crystal  space group  functional  result
scheelite-type AgTcO4  I41/a  PET-OMAD-S (machine-learned potential)  unit-cell volume (Z = 4) 314.8 Å³
Nb6W  C2/m  N12  unit-cell volume (14 atoms) 243.4 Å³
strontium zinc oxysulfide (SrZnOS)  P6_3mc  DFT-PBE  unit-cell volume 157.2 Å³; number of atoms in the cell 8
LiCu3  Pm-3m  rev-vdW-DF2  unit-cell volume (4 atoms) 47.41 Å³; volume per atom 11.85 Å³
Tl5Te3  I4/mcm  r²SCAN+rVV10  unit-cell volume (32 atoms) 1059 Å³; volume per atom 33.08 Å³
HgAlPSe  R3m  DFT-PBEsol  unit-cell volume (hexagonal axes, 12 atoms) 286.7 Å³; volume per atom 23.89 Å³
Cu2ZrSeS2  C2/m  DFT-r2SCAN  unit-cell volume 463.2 Å³; number of atoms in the cell 24
Pd5Zn4Al  P4/mmm  PET-OMat-S (machine-learned potential)  unit-cell volume (10 atoms) 144.8 Å³
In2Sc3P5  C2/m  DFT-r2SCAN  unit-cell volume 395.6 Å³; number of formula units Z 2; volume per atom 19.78 Å³
Hf4AlCN4  I4mm  MS0  unit-cell volume (20 atoms) 223.2 Å³; volume per atom 11.16 Å³
CaCoSi  P4/nmm  DFT-PBEsol  unit-cell volume 108.9 Å³; number of formula units Z 2
Cu4TiS4  R3m  DFT-HSE06  unit-cell volume (hexagonal axes, Z = 3) 502.7 Å³
Cu8Si  I4/mmm  DFT-r2SCAN  unit-cell volume 208.0 Å³; number of formula units Z 2
CuHg2AlSe2S2  Fmm2  DFT-HSE06  unit-cell volume 759.3 Å³; number of atoms in the cell 32
MgPt2In  P4/mmm  MACE-MPA-0 (machine-learned potential)  unit-cell volume (4 atoms) 67.58 Å³; volume per atom 16.90 Å³
LaRhP  I4_1md  DFT-PBEsol  unit-cell volume 239.0 Å³; number of formula units Z 4; volume per atom 19.92 Å³